Computed values

crystal; symmetry; method; result
beta-MoB; No. 63; PET-OMat-S (machine-learned potential); "unit cell volume 83.07 Å³; number of formula units Z 4"
LiAuMoO4; I-4; BEEF-vdW; volume of the conventional unit cell (Z = 2) 232.5 Å³
tetragonal Cs2YbBr4; No. 139; hybrid DFT (HSE06); unit cell volume (14 atoms) 582.2 Å³
monoclinic Si2GeO6; No. 5; DFT-PBEsol; cell volume (Z = 2) 235.5 Å³
TaCr7; I4/mmm; r2SCAN+rVV10; "unit cell volume 193.6 Å³; number of formula units Z 2"
rutile MgF2; -; DFT-PBE; conventional cell volume (6 atoms) 67.65 Å³
Y2PdCuAl4; Amm2; N12; unit cell volume (16 atoms) 291.1 Å³
tetragonal GdMgAsO; No. 129; DFT-PBEsol; "conventional cell volume 146.4 Å³; number of atoms in the cell 8; volume per atom 18.30 Å³"
orthorhombic CsMn2SbBr2; No. 16; DFT (r2SCAN); unit-cell volume (Z = 12) 2444 Å³
trigonal SrInO6I; No. 149; DFT-PBEsol; "volume of the conventional unit cell 132.8 Å³; number of atoms in the cell 9"
rhombohedral Sc3Hf5N8; No. 166; DFT (r2SCAN); unit-cell volume (hexagonal axes, 48 atoms) 551.0 Å³
monoclinic Fe4Ga5Si3; No. 5; DFT-PBEsol; "volume of the unit cell 355.9 Å³; number of formula units Z 2"
Hf3Zr3O10Se2; Pc; r2SCAN+rVV10; "volume of the conventional unit cell 446.0 Å³; number of formula units Z 2"
monoclinic PbO2; No. 12; DFT (r2SCAN); "unit cell volume 264.6 Å³; number of atoms in the cell 18"
NiCO3; R-3c; DFT-PBE; "unit cell volume (hexagonal axes) 276.9 Å³; number of formula units Z 6"
orthorhombic Ru7IrB16; No. 44; DFT (r2SCAN); "volume of the unit cell 433.0 Å³; number of formula units Z 2; volume per atom 9.020 Å³"